Within r2SCAN+rVV10, the (110) surface of Si (C2/m) (10.8 Å film, hydrogen-capped) is found to have an E_vac − E_CBM of 3.37 eV. a CdInPSe(011̄8) slab (No. 160) (top layer CdInPSe, then CdInPSe, from the bulk band edges) was studied in HSE, where its E_vac − E_CBM equals 4.48 eV. a CaTaO₂N(100) slab (No. 26) (top layer O, then Ta, from the bulk band edges) was studied in r²SCAN, where its E_vac − E_CBM equals 3.58 eV. Within HSE, the (001) surface of T-YTaO4 (I41/a) (ending in 2 O over YTa, from the bulk band edges) is found to have an E_vac − E_CBM of 2.51 eV. a GeO₂(100) slab (No. 62) (4.8 Å film) was studied in LDA, where its E_vac − E_CBM equals 4.95 eV. a double perovskite Ca₂CrTaO₆(001) slab (top layer Ca₂O₂, then 2 O, from the bulk band edges) was studied in r2SCAN+U, where its E_vac − E_CBM equals 0.89 eV. Within r²SCAN, a Ba₄PdTaO₈(010) slab (No. 65) (top layer 2 O, then 2 Ba, from the bulk band edges) is found to have an E_vac − E_CBM of 1.61 eV. a simmonsite Na₂LiAlF₆(001) slab (top layer F, then 2 Na, from the bulk band edges) was studied in r²SCAN, where its E_vac − E_CBM equals -0.55 eV. Within r²SCAN, a RuSbTe(001) slab (No. 4) (top layer Sb, then Te, from the bulk band edges) is found to have an E_vac − E_CBM of 4.09 eV. Within r²SCAN, a tetragonal CsTcO₄(001) slab (13.9 Å film) is found to have an E_vac − E_CBM of 3.65 eV. a spinel MgSc₂Se₄(110) slab (top layer half a layer of Se, then half a layer of Sc, half a layer of Se and MgScSe₂, from the bulk band edges) was studied in r²SCAN, where its E_vac − E_CBM equals 4.63 eV. an Y₃Sc₂AlN₆(010) slab (No. 12) (9.8 Å film) was studied in r2SCAN+rVV10, where its E_vac − E_CBM equals 1.87 eV. a vacancy-ordered double perovskite Cs₂SnCl₆(111) slab (No. 225) (top layer CsCl₃, then Sn, from the bulk band edges) was studied in r2SCAN+rVV10, where its E_vac − E_CBM equals 4.01 eV. a SrCuAs(101̄2) slab (No. 194) (top layer CuAs, then 2 Sr, from the bulk band edges) was studied in HSE, where its E_vac − E_CBM equals 2.57 eV. Within r2SCAN+rVV10, a Mg₂ZnTe₃(331̄) slab (No. 9) (top layer Mg₂ZnTe₃, then Mg₂ZnTe₃, from the bulk band edges) is found to have an E_vac − E_CBM of 3.25 eV. Within r²SCAN, a V₂Fe₃Ge₂(011̄5) slab (No. 160) (top layer Ge, then Fe and V, from the bulk band edges) is found to have an E_vac − E_CBM of 4.40 eV. A neutral P-on-S antisite (P_S) in a sheet of YZnPS (32-atom cell) was studied in HSE (remark: doubtful), where its E_vac − E_CBM equals 5.80 eV. a Ca₂AlMoO₆(001) slab (No. 14) (top layer Ca₂O₂, then 2 O, from the bulk band edges) was studied in r2SCAN+U, where its E_vac − E_CBM equals 2.02 eV. Within r²SCAN, a γ-MnS(101̄0) slab (top layer MnS, then MnS, from the bulk band edges) is found to have an E_vac − E_CBM of 3.59 eV. Experimentally, CdS (P63mc) has a surface electron affinity of 4.5 eV. a zinc-blende CdS(110) slab (No. 216) (top layer CdS, then CdS, from the bulk band edges) was studied in HSE, where its E_vac − E_CBM equals 4.53 eV. a CuSb₂F₁₂(010) slab (No. 2) (top layer half a layer of Cu, then 6 F, from the bulk band edges) was studied in r2SCAN+rVV10, where its E_vac − E_CBM equals 8.04 eV. Within r2SCAN+U, a Cr₂(SO₄)₃(0001) slab (No. 148) (top layer Cr, then 3 O, from the bulk band edges) is found to have an E_vac − E_CBM of 4.79 eV. Within r2SCAN+rVV10, a WMoS₄(010) slab (No. 38) (top layer 2 S, then WMo, from the bulk band edges) is found to have an E_vac − E_CBM of 4.32 eV. Within r2SCAN+U, the (010) surface of Co3Cr4(PO4)6 (P-1) (ending in CrO3 over P, from the bulk band edges) is found to have an E_vac − E_CBM of 4.15 eV. Within r²SCAN, a Mg₃ZnO₄(100) slab (No. 44) (7.0 Å film) is found to have an E_vac − E_CBM of 2.43 eV. Within LDA, a CuCd₂GaS₄(010) slab (No. 8) (9.7 Å film) is found to have an E_vac − E_CBM of 4.43 eV. Within HSE06@PBE, the (11-20) surface of PbCdSTe (R3m) (8.4 Å film) is found to have an E_vac − E_CBM of 3.51 eV. Within HSE, a calcium ferrite-type CaAl₂O₄(101) slab (top layer O (out of AlO), then half a layer of O, Al (out of AlO) and Ca, from the bulk band edges) is found to have an E_vac − E_CBM of 1.77 eV. Within HSE, a P₂Te₂O₉(010) slab (No. 9) (top layer O, then Te, from the bulk band edges) is found to have an E_vac − E_CBM of 3.93 eV. a Sn₅TeSe₄(110) slab (No. 79) (top layer half a layer of SnTe, then SnSe, from the bulk band edges) was studied in r2SCAN+rVV10, where its E_vac − E_CBM equals 3.97 eV. Within r2SCAN+U, a K2NiF4-type La₂NiO₄(101) slab (top layer O, then La, from the bulk band edges) is found to have an E_vac − E_CBM of 1.91 eV. A neutral Se vacancy (V_Se) (next to 1 Mo and 2 Nb) in a sheet of NbMo₂Se₆ (27-atom cell) was studied in HSE06+SOC (remark: doubtful), where its E_vac − E_CBM equals 5.25 eV.